Simulation summary

Calculations on Bi1 O4 Ru1 (No. 14) with r2SCAN (remark: elastically unstable) yield an elastic stiffness constant C11 of 211 GPa, an elastic stiffness constant C12 of 97.3 GPa, an elastic stiffness constant C13 of 73.6 GPa, an elastic stiffness constant C22 of 264 GPa, an elastic stiffness constant C23 of 115 GPa and an elastic stiffness constant C33 of 258 GPa. With r²SCAN+rVV10 shifted to the HSE06 gap, we obtain for C16H24Cl2N2O4 (No. 2) a calculated offset of the absorption onset above the band gap of 0.03 eV, a direct-transition absorption onset at α = 10 × 10⁴ cm⁻¹ of 3.48 eV, an optical absorption coefficient for vertical transitions at a wavelength of 589 nm of 0.00 per μm and an ideal solar cell efficiency for a 0.5 μm thick absorber with direct absorption only of 4.0 %. With r²SCAN+rVV10, we obtain for Er1 Li4 Te8 Tm3 (No. 166) an in-plane (ab) hole effective mass of 0.53 m₀ and an effective mass of holes in the c direction of 0.63 m₀. With r2SCAN, we obtain for Cu4 Pr3 Sn4 (No. 71) a modulus of rigidity (G) of 52.2 GPa, a Young's modulus (Y) of 129 GPa, a Poisson coefficient of 0.24, a theoretical density of 7.84 g/cm³, a bulk modulus (K) of 81.4 GPa and an A_U of 0.15.